Task: estimate the GW (G₀W₀@PBE) result for ZnTe (zinc telluride) (at p = 3 GPa).
Answer: calculated Eg^dir 2.567 eV
Measurements on ZnTe (F-43m) at ambient pressure find a band gap of 2.2 eV (approximate).

Task: estimate the DFT (r2SCAN) result for KReO4 (I41/amd).
Answer: magnetic moment 0.0 μB per atom

Q: What does hybrid DFT (HSE06) give for TlNdS2 (R-3m) (remark: 4f levels left out)?
A: The calculated smallest valence-to-conduction band separation at the same k-point is 3.01 eV.

Task: estimate the DFT-PBEsol result for TaHf2N3 (P-6m2) (using the TaNb2N3 cell parameters).
Answer: mean nearest-neighbor separation 2.199 Å and ⟨dNN⟩ (Hf site, 6-fold coordination) 2.236 Å